Calculated properties

## K₂YbHgF₆ (C2, #5)
r2SCAN results
spin polarisation of current: 76 %

## Rb₂CoMnS₄ (Fddd, #70)
r2SCAN+rVV10 results
spin polarisation of current: 100 %

## Tl₃U₃NpS₈ (R3̄m, #166)
r2SCAN+rVV10 results
spin polarisation of current: 100 %

## Rb₃Na₂GaF₉ (P3̄m1, #164)
r2SCAN results
spin polarisation of current: -100 %

## La3CeCu2O8 (P4mm)
r2SCAN+U results
spin polarisation of current: -13 %

## Ba₂CuN₂ (I4/mmm, #139)
r2SCAN results
spin polarisation of current: -100 %

## K₂NaCu₂Cl₆ (C2/m, #12)
r2SCAN+U+rVV10 results
spin polarisation of current: -100 %